Computed values

Ba2YMoO6 (#2) was studied in r2SCAN+U, where its energy above hull equals 0.0 meV/atom and its density equals 6.20 g/cm³.

Within r2SCAN+rVV10, La3AuSnSe7 (#173) is found to have an energy above hull of 0.0 meV/atom, a cohesive energy of 4.87 eV/atom, a density of 6.71 g/cm³ and a formation energy with spin-orbit coupling of -1.630 eV/atom.

Within r2SCAN + SOC, holes in Cd3ZnTe4 (P-43m) is found to have a highest power factor over relaxation time (with a coefficient of at least 100 microvolt per K, 900 K) of 33 ×10¹⁰ W/(m K² s).

Y4AlSeS2 (#10) was studied in r2SCAN, where its reflectance (450 nm) equals 37 %, its reflectance (550 nm) equals 40 %, its reflectance (633 nm) equals 45 % and its reflectance (650 nm) equals 46 %.

MgPtTeO6 (#102) (at T = 600 K) was studied in r2SCAN, where its lattice thermal conductivity (a) equals 10 W/(m K), its lattice thermal conductivity (b) equals 10 W/(m K) and its lattice thermal conductivity (c) equals 14 W/(m K).

NaPb2BiBr8 (#10) was studied in r2SCAN, where its r2SCAN gap without the coupling equals 2.84 eV.

Within r2SCAN with HSE06 band edges, the P_Ga defect in Sr3Ga2P4 (#15) (remark: further charges may be stable) is found to have a transition level above valence band (+2/0) of 0.56 eV, a transition level below conduction band (+2/0) of 1.22 eV, a transition level above valence band (0/-2) of 1.39 eV and a transition level below conduction band (0/-2) of 0.38 eV.

MnCu2Zn (#225) was studied in r2SCAN, where its nearest neighbours (Cu–Zn) equals 2.55 Å and its nearest neighbours (Mn–Cu) equals 2.55 Å.